Computed values

AlZnFe14 in No. 123 / DFT (r2SCAN) / E_form: -0.04 eV/atom
HgPSeS2 in No. 12, on the lattice of ZnPSeS2 / rVV10 (remark: without LO-TO splitting) / highest-frequency Γ mode without LO–TO splitting: 552 cm^-1
Ge2S5 in No. 2 / r²SCAN+rVV10 / single-crystal elastic constant C44: 7.6 GPa / single-crystal elastic constant C55: 5.6 GPa / single-crystal elastic constant C66: 7.7 GPa / single-crystal elastic constant C14: -0.5 GPa / single-crystal elastic constant C15: 1.4 GPa / single-crystal elastic constant C16: 2.0 GPa
Na3IF2 in No. 164 / hybrid DFT (HSE06) (remark: without LO-TO splitting) / highest-frequency Γ mode without LO–TO splitting: 287 cm^-1
Ga3Rh2Sr2 in No. 12 / DFT (r2SCAN) / average Bader volume per Sr atom: 19.9 Å^3 / average Bader volume per Rh atom: 24.3 Å^3 / average Bader volume per Ga atom: 20.3 Å^3
monoclinic Cu2GeS3, +1.6% uniaxial strain along [001] / DFT-PBEsol / softest optical mode frequency at q = 0 (negative if unstable): 68.31 cm^-1
CoGaInScO6 in No. 146 / r²SCAN+rVV10 / calculated energy band gap: 2.26 eV
Sc8C2N3 in C2/m / DFT (r2SCAN) / total magnetic moment per atom: 0.00 Bohr magnetons per atom
BaMoO3(SeO3) in P21/c, N on O's site, site 4e at 0.06 0.02 0.23, in the growth that favours it most / r²SCAN with HSE06 band edges (remark: further charges may be stable) / formation energy (charge +3, Fermi level at VBM): 0.24 eV / formation energy (charge +2, Fermi level at VBM): 1.37 eV / formation energy (charge +1, Fermi level at VBM): 2.42 eV / formation energy (charge 0, Fermi level at VBM): 4.39 eV / formation energy (charge -1, Fermi level at VBM): 6.36 eV
LaCuS2 in Pnma / DFT (r2SCAN) / principal EFG component Vzz at the La site: 3.06 ×10²¹ V/m² / quadrupole asymmetry parameter for lanthanum: 0.32 / absolute value of the nuclear quadrupole coupling constant of lanthanum: 15.2 MHz / maximum lanthanum nuclear quadrupole resonance (NQR) frequency: 3.23 MHz / principal EFG component Vzz at the Cu site: -2.89 ×10²¹ V/m² / quadrupole asymmetry parameter for copper: 0.00
Ba2GeTe2Se2 in No. 11, fluorine atom occupying a selenium lattice site / r²SCAN+rVV10 with HSE06 band edges (remark: further charges may be stable) / (+1/-1) charge transition level above the VBM: 0.93 eV / (+1/-1) charge transition level below the CBM: 0.62 eV
Y3MnGa3Ge2 in P-62m / r²SCAN + SOC / MAE/V: 0.11 MJ/m³ / E_MAE: 0.12 meV per magnetic atom
La3Mg3Ir2Au in P-62m / DFT (r2SCAN) / Re(ε) at 633 nm: -4.1 / imaginary relative permittivity (2nk) at 633 nm: 21
Zn2Au2Sc in No. 139 / DFT (r2SCAN) / ⟨q_Bader⟩(Sc): 1.71 e / ⟨q_Bader⟩(Au): -1.20 e / ⟨q_Bader⟩(Zn): 0.34 e
Hf2FeF11 in No. 72 / r²SCAN+U shifted to the HSE06 gap / direct absorption onset at α = 1 μm⁻¹: 5.10 eV / calculated optical absorption onset relative to Eg: 0.03 eV / direct absorption onset at α = 10 μm⁻¹: 5.86 eV / α_dir(589 nm): 0.00 per μm / maximum theoretical PV efficiency for a 0.5-micrometer-thick absorber (direct absorption only): 0.0 %
SnCaO3 in No. 140 / DFT (r2SCAN) / mass per unit volume: 5.48 g/cc / decomposition energy (negative if stable): 66 meV atom⁻¹ / cohesive energy: 5.21 eV/atom [measured: SnCaO3 (perovskite type, Pnma): density 5.572 g/cm³ (X-ray cell volume)]
Ga3AlMg2O8 in No. 166, +1.5% shear strain between [11-20] and [1-100] / DFT-PBEsol / softest optical mode frequency at q = 0 (negative if unstable): 132.7 cm^-1 / mean clamped-ion dielectric constant: 3.586 / directionally averaged long-wavelength refractive index: 1.894
(001) PtCeSr2O6 surface in No. 14, on: cation / r²SCAN+U / cation-site CO adsorption energy: -1.94 eV / cation-site H2O adsorption energy: -1.66 eV / adsorption energy difference (CO minus H2O) at a metal or metalloid cation site: -0.28 eV
HfNb3O6 in R-3, Nb vacancy, in the growth that favours it most / r²SCAN with HSE06 band edges (remark: further charges may be stable) / formation energy (charge +1, Fermi level at VBM): 2.93 eV / formation energy (charge 0, Fermi level at VBM): 3.44 eV / formation energy (charge -1, Fermi level at VBM): 4.36 eV / formation energy (charge -2, Fermi level at VBM): 5.76 eV / formation energy (charge -3, Fermi level at VBM): 7.56 eV
SnIrRhZr in No. 119 / DFT (r2SCAN) / plasma energy ħω_p: 2.08 eV / vF,rms: 4.19 ×10⁵ m/s / product of resistivity and mean free path: 54.1 ×10⁻¹⁶ Ω m² / lowest plasma frequency ωp: 1.48 eV / largest principal value of ωp: 2.93 eV / ρ × λ (best axis): 32.4 ×10⁻¹⁶ Ω m²
CdCsPO4 in No. 4 / DFT (r2SCAN) / single-crystal elastic constant C46: 2.4 GPa
Zn2La in No. 74 / DFT (r2SCAN) / principal EFG component Vzz at the La site: 7.53 ×10²¹ V/m² / quadrupole asymmetry parameter for lanthanum: 0.02 / absolute value of the nuclear quadrupole coupling constant of lanthanum: 37.5 MHz / maximum lanthanum nuclear quadrupole resonance (NQR) frequency: 8.04 MHz / principal EFG component Vzz at the Zn site: 1.62 ×10²¹ V/m² / quadrupole asymmetry parameter for zinc: 0.38
Sn3SbTe4 in No. 139 / r²SCAN+rVV10 / N(EF): 0.32 per eV per atom
Hg2CdSeTe2 in No. 5, indium atom occupying a mercury lattice site (next to 2 Se and 2 Te), 1 in 10 / DFT-PBEsol / calculated electronic gap between occupied and empty levels: 0.000 eV